Calculated properties

crystal; symmetry; method; result
HgMg2S3; No. 8; GGA-PBEsol; highest Γ-point phonon frequency of the simulation cell 354.4 cm-1
CrNiP; No. 189; SevenNet-l3i5 (machine-learned potential); highest Γ-point phonon frequency of the simulation cell 406.5 cm-1
ZrTiSn2S2Se6; Cm; PET-MAD-S 1.6+D3(BJ) (machine-learned potential); highest Γ-point phonon frequency of the simulation cell 314.7 cm-1
Ag3AlGa2S6; No. 157; HSE06 hybrid DFT; "highest Γ-point phonon frequency of the simulation cell 390.3 cm-1; energy of mixing ΔE_mix (reference states: AgAlS2 and AgGaS2, both in space group P3m1) 1.128 meV/atom"
Cs2GeCl6; Fm-3m; r2SCAN meta-GGA; highest Γ-point phonon frequency of the simulation cell 299.4 cm-1
MgBeZnTe3; Imm2; GGA-PBEsol; highest Γ-point phonon frequency of the simulation cell 452.6 cm-1
Mg2ZnTe3; No. 36; GGA-PBEsol; "highest Γ-point phonon frequency of the simulation cell 254.0 cm-1; energy of mixing ΔE_mix (reference states: ZnTe and MgTe, both in space group P63mc) 9.785 meV/atom"
LiZnP; Cmc21; MACE-MPA-0+D3(BJ) (machine-learned potential); highest Γ-point phonon frequency of the simulation cell 361.9 cm-1
ZnAsP; No. 5; PET-MAD-S 1.6 (machine-learned potential); highest Γ-point phonon frequency of the simulation cell 372.5 cm-1
Cd2AlPO2; Cmc21; r²SCAN+D3(BJ); highest Γ-point phonon frequency of the simulation cell 706.5 cm-1
CsK3H3Br; No. 47; GGA-PBEsol; highest Γ-point phonon frequency of the simulation cell 671.8 cm-1